Computed values

Formula; Symmetry; System; Functional; Remark; Result
Ca2 Ga2 Mg1; C2/m, monoclinic; -; DFT-r2SCAN; -; "ΔE_hull 23 meV atom⁻¹; E_coh per atom 2.74 eV/atom; DOS(E_F) 0.66 per eV per atom; unrenormalized Sommerfeld coefficient γ_0 7.80 mJ/(mol K²); ρ 3.20 g/cm3"
Al3 Pt1 Y1; Pnma, orthorhombic; -; DFT-r2SCAN; -; "ΔE_hull 62 meV atom⁻¹; E_coh per atom 5.00 eV/atom; DOS(E_F) 0.35 per eV per atom; unrenormalized Sommerfeld coefficient γ_0 4.15 mJ/(mol K²); ρ 6.43 g/cm3; formation energy E_f calculated with spin–orbit coupling (SOC) -0.881 eV/atom"
Be4 Pt5 Zn1; P4/mmm, tetragonal; -; DFT-r2SCAN; -; "ΔE_hull 0.0 meV atom⁻¹; E_coh per atom 5.26 eV/atom; DOS(E_F) 0.15 per eV per atom; unrenormalized Sommerfeld coefficient γ_0 3.5 mJ/(mol K²); ρ 15 g/cm3; formation energy E_f calculated with spin–orbit coupling (SOC) -0.732 eV/atom"
Au1 Ca2 La1; Pnma, orthorhombic; -; DFT-r2SCAN; -; "ΔE_hull 47 meV atom⁻¹; E_coh per atom 3.33 eV/atom; DOS(E_F) 0.89 per eV per atom; unrenormalized Sommerfeld coefficient γ_0 8.36 mJ/(mol K²); ρ 5.18 g/cm3; formation energy E_f calculated with spin–orbit coupling (SOC) -0.465 eV/atom"
Fe3 Ir1; P4/mmm, tetragonal; -; DFT-r2SCAN; -; "ΔE_hull 0.0 meV atom⁻¹; E_coh per atom 5.44 eV/atom; DOS(E_F) 0.35 per eV per atom; unrenormalized Sommerfeld coefficient γ_0 3.28 mJ/(mol K²); ρ 11.73 g/cm3; formation energy E_f calculated with spin–orbit coupling (SOC) -0.163 eV/atom"
In1 Sc1 Y2; P4/mmm, tetragonal; -; DFT-r2SCAN; -; "ΔE_hull 42 meV atom⁻¹; E_coh per atom 4.00 eV/atom; DOS(E_F) 0.78 per eV per atom; unrenormalized Sommerfeld coefficient γ_0 7.32 mJ/(mol K²); ρ 5.17 g/cm3"
Cu3 P2 S8; P-3m1, trigonal; -; r2SCAN+rVV10; -; "isochoric molar heat capacity at 50 K 77 J/(mol K); isochoric molar heat capacity at 100 K 161 J/(mol K); isochoric molar heat capacity at 200 K 247 J/(mol K); isochoric molar heat capacity at 298 K 282 J/(mol K); isochoric molar heat capacity at 600 K 312 J/(mol K); isochoric molar heat capacity at 1000 K 320 J/(mol K)"
TiO2-Bi2O3-GeO2 glass (molar ratio 64.5:29:6.5); -; -; r2SCAN+rVV10; a learned potential made the glass; "lattice vibrational entropy at 300 K 2.69 k_B per atom; zero-point energy 64.0 meV atom⁻¹"
ordered Cs0.5Rb0.5Te0.5Se0.5; P3m1, trigonal; -; r2SCAN+rVV10; -; "isochoric molar heat capacity at 50 K 34.8 J/(mol K); isochoric molar heat capacity at 100 K 44.4 J/(mol K); isochoric molar heat capacity at 200 K 48.2 J/(mol K); isochoric molar heat capacity at 298 K 49.2 J/(mol K); isochoric molar heat capacity at 600 K 49.6 J/(mol K); isochoric molar heat capacity at 1000 K 49.8 J/(mol K)"
Au2 Y1 Zn1; Pnma, orthorhombic; -; DFT-r2SCAN; -; "ΔE_hull 31 meV atom⁻¹; E_coh per atom 3.81 eV/atom; DOS(E_F) 0.55 per eV per atom; unrenormalized Sommerfeld coefficient γ_0 5.20 mJ/(mol K²); ρ 11.51 g/cm3; formation energy E_f calculated with spin–orbit coupling (SOC) -0.723 eV/atom"
Cu1 Ni1 Si1; P21/m, monoclinic; -; DFT-r2SCAN; -; "ΔE_hull 98 meV atom⁻¹; E_coh per atom 4.63 eV/atom; DOS(E_F) 0.37 per eV per atom; unrenormalized Sommerfeld coefficient γ_0 2.61 mJ/(mol K²); ρ 7.09 g/cm3"
spinel Y2MgS4; -; -; DFT-r2SCAN; -; "isochoric molar heat capacity at 50 K 33.6 J/(mol K); isochoric molar heat capacity at 100 K 90.3 J/(mol K); isochoric molar heat capacity at 200 K 143.5 J/(mol K); isochoric molar heat capacity at 298 K 159.6 J/(mol K); isochoric molar heat capacity at 600 K 170.8 J/(mol K); isochoric molar heat capacity at 1000 K 172.9 J/(mol K)"
Ag2 Au3 F6; R-3c, rhombohedral; -; DFT-r2SCAN; -; "ΔE_hull 82 meV atom⁻¹; E_coh per atom 2.93 eV/atom; DOS(E_F) 0.41 per eV per atom; unrenormalized Sommerfeld coefficient γ_0 10.6 mJ/(mol K²); ρ 8.95 g/cm3; formation energy E_f calculated with spin–orbit coupling (SOC) -1.002 eV/atom"
Ag2Au5Zn; I4/mmm; -; DFT-r2SCAN; -; "ΔE_hull 11 meV atom⁻¹; E_coh per atom 3.14 eV/atom; DOS(E_F) 0.29 per eV per atom; unrenormalized Sommerfeld coefficient γ_0 5.44 mJ/(mol K²); ρ 15.45 g/cm3; formation energy E_f calculated with spin–orbit coupling (SOC) -0.106 eV/atom"
cubic TiAl3; -; -; PBEsol+DMFT; -; Sommerfeld coefficient γ 5.776 mJ/(mol K²)
PdAu2Zn8; Imm2; -; DFT-r2SCAN; -; "ΔE_hull 54 meV atom⁻¹; E_coh per atom 2.27 eV/atom; DOS(E_F) 0.25 per eV per atom; unrenormalized Sommerfeld coefficient γ_0 6.5 mJ/(mol K²); ρ 10.17 g/cm3; formation energy E_f calculated with spin–orbit coupling (SOC) -0.209 eV/atom"
Ag2 Al2 Sr1; P4/nmm, tetragonal; -; DFT-r2SCAN; -; "ΔE_hull 46 meV atom⁻¹; E_coh per atom 3.20 eV/atom; DOS(E_F) 0.46 per eV per atom; unrenormalized Sommerfeld coefficient γ_0 5.35 mJ/(mol K²); ρ 5.40 g/cm3"
C2 Hf1 W1; P63/mmc, hexagonal; -; PET-MAD, by thermodynamic integration; -; "T_m (universal MLIP) 2955 K; uMLIP-predicted latent heat of melting 241.6 kJ/mol; ΔV/V on melting (uMLIP) 13.6 %"
ordered Sc1.5In0.5N; P63/mmc, hexagonal; -; DFT-r2SCAN; -; "vibrational entropy at 50 K 4.2 J/(mol K); vibrational entropy at 100 K 15.6 J/(mol K); vibrational entropy at 200 K 42.0 J/(mol K); vibrational entropy at 298 K 64.5 J/(mol K); vibrational entropy at 600 K 111.3 J/(mol K); vibrational entropy at 1000 K 148.5 J/(mol K)"
Ir1 Nb4 Ta5; P4/mmm, tetragonal; -; DFT-r2SCAN; -; "ΔE_hull 75 meV atom⁻¹; E_coh per atom 7.41 eV/atom; DOS(E_F) 1.10 per eV per atom; unrenormalized Sommerfeld coefficient γ_0 26.0 mJ/(mol K²); ρ 13.85 g/cm3; formation energy E_f calculated with spin–orbit coupling (SOC) -0.149 eV/atom"
ordered Nb0.5Ta0.5B; Pmc21, orthorhombic; -; PBEsol+DMFT; -; Sommerfeld coefficient γ 1.006 mJ/(mol K²)
CaIn2Bi2; Cmcm; -; r2SCAN+rVV10; -; "ΔE_hull 77 meV atom⁻¹; E_coh per atom 2.86 eV/atom; DOS(E_F) 0.42 per eV per atom; unrenormalized Sommerfeld coefficient γ_0 4.95 mJ/(mol K²); ρ 7.89 g/cm3; formation energy E_f calculated with spin–orbit coupling (SOC) -0.352 eV/atom"
Ag1 Rb1 S2 Se1 Zr1; P21/m, monoclinic; -; r2SCAN+rVV10; -; "vibrational entropy at 50 K 33.0 J/(mol K); vibrational entropy at 100 K 85.8 J/(mol K); vibrational entropy at 200 K 167.4 J/(mol K); vibrational entropy at 298 K 222.0 J/(mol K); vibrational entropy at 600 K 323.4 J/(mol K); vibrational entropy at 1000 K 399.0 J/(mol K)"
Sc2PdIn; P4/mmm; -; DFT-r2SCAN; -; "ΔE_hull 87 meV atom⁻¹; E_coh per atom 4.31 eV/atom; DOS(E_F) 0.57 per eV per atom; unrenormalized Sommerfeld coefficient γ_0 5.40 mJ/(mol K²); ρ 6.42 g/cm3"
Al1 Co2 Sc1; Pmma, orthorhombic; -; DFT-r2SCAN; -; "ΔE_hull 95 meV atom⁻¹; E_coh per atom 4.59 eV/atom; DOS(E_F) 0.65 per eV per atom; unrenormalized Sommerfeld coefficient γ_0 6.16 mJ/(mol K²); ρ 5.27 g/cm3"
Ni1 Se1; R-3m, rhombohedral; -; PBEsol+DMFT; -; Sommerfeld coefficient γ 4.650 mJ/(mol K²)
Bi3 Sb1 Te6; R-3m, rhombohedral; -; r2SCAN+rVV10; -; "isochoric molar heat capacity at 50 K 158 J/(mol K); isochoric molar heat capacity at 100 K 219 J/(mol K); isochoric molar heat capacity at 200 K 241 J/(mol K); isochoric molar heat capacity at 298 K 246 J/(mol K); isochoric molar heat capacity at 600 K 248 J/(mol K); isochoric molar heat capacity at 1000 K 249 J/(mol K)"
In2O3-ZnO-SnO2 glass (33.1 mol% ZnO and 29 mol% SnO2, balance In2O3); -; -; r2SCAN+rVV10; a learned potential made the glass; "lattice vibrational entropy at 300 K 2.67 k_B per atom; zero-point energy 61.3 meV atom⁻¹"
Al1 Cd1 S1 Sb1; R3m, rhombohedral; -; PET-OMAD-S (machine-learned potential); -; "lowest optical-branch frequency at the BZ center (negative for an imaginary mode) 44.51 cm-1; linear CTE α_avg (300 K) 7.002 10⁻⁶/K; α_⊥c(300 K) 9.254 10⁻⁶/K; linear expansion coefficient α_∥c at 300 K 2.499 10⁻⁶/K; Grüneisen γ(300 K) 0.773; constant-pressure heat capacity at 300 K 92.08 J/(mol K)"
Ir2 Ni1; P-3m1, trigonal; uniaxial [11-20] strain of -2%; PBEsol+DMFT; -; Sommerfeld coefficient γ 10.311 mJ/(mol K²)
L12 La3In; -; -; DFT-r2SCAN; -; "ΔE_hull 6 meV atom⁻¹; E_coh per atom 3.93 eV/atom; DOS(E_F) 1.19 per eV per atom; unrenormalized Sommerfeld coefficient γ_0 11.24 mJ/(mol K²); ρ 6.73 g/cm3"
TiVIr6; P-6m2; -; PBEsol+DMFT; -; Sommerfeld coefficient γ 10.992 mJ/(mol K²)